compound, space group, theory, result
In2GaAlTe4, I-42m, DFT-PBEsol, conventional cell volume 459.0 Å³; number of formula units Z 2
Ge5As4Te5, R3m, r²SCAN+D4, conventional cell volume (hexagonal axes) 1090 Å³; number of formula units Z 3
BaPtGaSn2, I4mm, DFT-PBEsol, conventional cell volume (10 atoms) 245.6 Å³
ZrGeTe4, Cmc21, r²SCANh, conventional cell volume (Z = 4) 752.9 Å³